ReNi2Os in Pmmn | r²SCAN | mass density 16.56 g/cm³ | energy above the convex hull of competing phases 108 meV/atom | atomization energy per atom 6.19 eV/atom | D(E<sub>F</sub>) 0.69 per eV per atom
CsSrYCl<sub>6</sub> (cesium strontium yttrium chloride) in P312 | PBE | mass density 2.44 g/cm³ | energy above the convex hull of competing phases -4 meV/atom | atomization energy per atom 4.06 eV/atom